Computed values

compound & symmetry & system & functional & remark & result \\
\hline
Sc2NbGa3 & Cmmm & - & r²SCAN & - & ρλ along the worst axis 24.5 ×10⁻¹⁶ Ω m² \\
tetragonal In5Ir4Ni & No. 123 & - & r²SCAN & - & colour parameter L* 73; CIE a* 3; b* coordinate in CIELAB colour space 5; chroma (C*_ab) 6 \\
CsRb3Cl4 & Cmmm & - & r2SCAN+rVV10 shifted to the HSE06 gap & - & static refractive index n(0) 1.55; optical dielectric constant 2.41; refractive index at a wavelength of 589 nm 1.57; long-wavelength birefringence 0.000; birefringence value (Δn) at λ = 589 nm 0.000; Abbe no. 50 \\
hexagonal MoTiN2 & No. 174 & in the ZrMoN2 lattice & r²SCAN & - & average distance from each atom to its closest neighbor 2.071 Å; mean first-shell distance ⟨R⟩ for the Ti site 2.172 Å \\
film of bcc Ta(110) on cubic DyH2(111) & - & - & r2SCAN+rVV10 & - & work of separation (WoS) 2.47 J m⁻²; d_min (film–substrate) 1.98 Å; contact potential difference Φ(Ta) − Φ(DyH2) 2.03 eV \\
orthorhombic ZrBa2Si2 & No. 72 & - & r2SCAN+rVV10 & - & atomic volume 33.9 A^3/atom \\
tetragonal Sn3AuK & No. 107 & - & r²SCAN & - & ρλ along the worst axis 35.4 ×10⁻¹⁶ Ω m² \\
cubic caesium zirconium chloride & No. 225 & holes & r2SCAN + spin-orbit coupling & - & peak relaxation-time-normalized power factor at 300 K 25 ×10¹⁰ W/(m K² s); peak relaxation-time-normalized power factor at 600 K 38 ×10¹⁰ W/(m K² s); peak relaxation-time-normalized power factor at 900 K 43 ×10¹⁰ W/(m K² s) \\
trigonal TiCaSeO6 & No. 163 & - & LAK & doubtful: it includes the strain energy of another functional's geometry & E_form -2.28 eV/atom \\
Sc2HfIr3 & P4/mmm & - & r²SCAN & - & imaginary part of the interband dielectric function at 3 eV 11; imaginary part of the interband dielectric function at 5 eV 16 \\
Cs2SnBrCl3 & I4mm & - & r2SCAN+rVV10 shifted to the HSE06 gap & - & calculated energy difference ΔE (absorption onset minus band gap) 0.00 eV; photon energy at which the direct absorption coefficient reaches 10 μm⁻¹ 2.62 eV; α_dir(589 nm) 9.2 per μm; theoretical maximum power conversion efficiency of a 0.5 μm thick solar cell from direct absorption 23.1 % \\
tetragonal Ni4Zr2HfSb4 & No. 121 & - & r²SCAN & - & convex hull distance ΔE_hull 1 meV atom⁻¹; atomization energy per atom 4.94 eV/atom; calculated density 8.17 g cm⁻³; SOC-corrected formation energy -0.708 eV/atom \\
α-dibismuth trimolybdenum dodecaoxide & - & Bi antisite on the Mo site (Bi_Mo), at (0.04, 0.61, 0.42) on a 4e lattice site & r2SCAN with HSE06 band edges & - & zero-phonon line (ZPL) for electron capture at q = 0 2.78 eV; reorganization energy for electron capture by the q = 0 defect 0.98 eV; mean phonon energy of the q → q − 1 electron-capture transition with q = 0 47 meV; S (Huang–Rhys, lower bound) for e⁻ capture at q = 0 20.8; classical nonradiative multiphonon (NMP) barrier for electron capture in charge state 0 0.82 eV; photoluminescence peak energy for radiative recombination of a conduction-band electron with the defect in charge state 0 1.80 eV \\
triclinic C16H26Cu2N4O12 & No. 2 & - & r2SCAN+rVV10 & - & number of electrons in occupied 2p states per N atom 3.2; occupied N 2p band centre relative to the VBM -4.62 eV; number of electrons in occupied 1s states per H atom 0.6; occupied H 1s band centre relative to the VBM -6.12 eV; number of electrons in occupied 3d states per Cu atom 9.2; occupied Cu 3d band centre relative to the VBM -2.41 eV \\
orthorhombic In2AgBaGe & No. 44 & - & r²SCAN & - & imaginary part of the interband dielectric function at 0.5 eV 35; imaginary part of the interband dielectric function at 0.75 eV 24; imaginary part of the interband dielectric function at 1 eV 30; imaginary part of the interband dielectric function at 1.25 eV 20; imaginary part of the interband dielectric function at 1.5 eV 19; imaginary part of the interband dielectric function at 2 eV 23 \\
cubic Ti7Ni16SiO32 & No. 215 & - & HSE & - & calculated density 5.27 g cm⁻³; energy relative to competing phases 3 meV atom⁻¹ \\